First-principles data

dielectric-dependent PBE0 run on amorphous Ta0.8Ti0.2O2.06N0.23–4H-SiC interface (remark: a learned potential made the glass) finished: theoretical energy gap of the insulator = 4.744 eV
hybrid DFT (HSE06) run on monoclinic zirconia (P2_1/c), Ca–Sr complex (Ca_Zr–Sr_Zr) (remark: the host may rearrange around Ca_Zr–Sr_Zr(0)) finished: metastable E(0/-1) - E_VBM = 1.72 eV, metastable E_CBM - E(0/-1) = 3.49 eV
DFT (r2SCAN) run on Ba12SrPd7 (R-3) finished: average Bader volume of Ba = 46.0 Å^3, average Bader volume of Sr = 22.0 Å^3, average Bader volume of Pd = 43.1 Å^3
DFT (r2SCAN) run on marcasite ruthenium diphosphide (101) surface, top layer P, then Ru finished: outward displacement of the outermost P atoms relative to the slab centre = -0.12 Å
r²SCAN shifted to the HSE06 gap run on CaCuO(AsO4) (P212121) finished: theoretical E_onset − Eg = 0.20 eV, threshold energy for direct absorption of 10 per micrometer = 2.88 eV, α_dir(589 nm) = 0.00 per μm, ideal PCE at 0.5 μm absorber thickness (direct transitions only) = 10.2 %
r²SCAN+rVV10 run on Mg2NiBr6 (C2/m) finished: magnetic moment per atom = 0.22 μB/atom
r²SCAN+U run on TlY2Cu3O6 (C2/m) finished: theoretical density = 6.01 g cm⁻³, decomposition energy (negative if stable) = 79 meV per atom
DFT (r2SCAN) run on YSc2N3 (100) surface (P4/nmm), film 9.8 angstroms in thickness finished: valence band maximum below the vacuum level = 3.14 eV